compound; symmetry; case; method; result
tetragonal La2Cu4GaAl3; P-4m2; -; r²SCAN; "CIELAB lightness 76; a* value 1; colour coordinate b* 1; CIELAB chroma 1"
monoclinic ZrO2; P2_1/c; (C_O + V_O) complex; HSE; "metastable (+1/+2) charge transition level above the VBM 2.61 eV; metastable (+1/+2) charge transition level below the CBM 2.59 eV; metastable (0/+1) charge transition level above the VBM 2.21 eV; metastable (0/+1) charge transition level below the CBM 3.00 eV"
tetragonal Sc3FeAu2; P4/mmm; -; r²SCAN; "antiferromagnetic-to-paramagnetic transition temperature 810 K; magnetic ordering temperature in the mean-field approximation 1160 K; Curie–Weiss temperature 1020 K"
Ba2Cd(BO3)2; C2/m; -; r²SCAN; "elastic shear modulus 36.1 GPa; elastic modulus 95.2 GPa; ν 0.32; ρ_calc 5.58 g/cm^3; bulk modulus under hydrostatic loading 81.8 GPa; universal elastic anisotropy index 1.5"
Li3Sc(BO3)2; P21/c; -; r²SCAN; electron effective mass m* 2.50 m₀
wurtzite ZnS; P63mc; at 600 K; r²SCAN; "percentage ratio of third-order to harmonic forces under classical thermal sampling 29; percentage share of four-phonon interactions in the scattering of heat-conducting phonons 34; off-diagonal contribution to lattice thermal conductivity in percent 1"
triclinic Ag4In5Ga2; P-1; -; r²SCAN; ΔEf 0.02 eV atom⁻¹
NiZrSnO6; P212121; -; r2SCAN+U+rVV10; total magnetic moment per atom 0.00 μB per atom